Calculated properties

| formula | space group | theory | result |
|---|---|---|---|
| MgRuZn | Amm2 | DFT (PBEsol) | unit cell volume 174.4 Å³; number of atoms in the cell 12 |
| Co<sub>2</sub>Ag<sub>2</sub>Cu | R3m | SevenNet-l3i5 (machine-learned potential) | unit cell volume (hexagonal axes, 15 atoms) 211.8 Å³ |
| Y<sub>2</sub>CoZn | P4/mmm | r2SCAN meta-GGA | unit cell volume 84.68 Å³; number of atoms in the cell 4; volume per atom 21.17 Å³ |
| SrSnGe2 | P4/mmm | DFT (PBEsol) | unit cell volume (Z = 1) 93.08 Å³ |
| SnOS | P2<sub>1</sub>3 | DFT (PBEsol) | unit cell volume (12 atoms) 188.0 Å³ |
| MnFeHfN<sub>3</sub> | Cmc2<sub>1</sub> | r2SCAN meta-GGA | unit cell volume 287.0 Å³; number of formula units Z 4 |
| Hf<sub>2</sub>ZrTiO<sub>8</sub> | Pmm2 | r2SCAN meta-GGA | unit cell volume 129.8 Å³; number of formula units Z 1 |
| KMnVO<sub>4</sub> | Pnma | PBE+U | unit cell volume 406.6 Å³; number of formula units Z 4 |
| lead metastannate (PbSnO<sub>3</sub>) | P4mm | DFT (PBE) | unit cell volume (5 atoms) 72.74 Å³ |
| RbLiTa<sub>2</sub>O<sub>6</sub> | Amm2 | DFT (PBE) | unit cell volume 262.2 Å³; number of formula units Z 2 |
| Zr3InN | Pm-3m | rVV10 | unit cell volume 93.57 Å³; number of formula units Z 1 |
| HfTa4C5 | C2/m | PET-MAD-S 1.6 (machine-learned potential) | unit cell volume (Z = 2) 226.6 Å³; volume per atom 11.33 Å³ |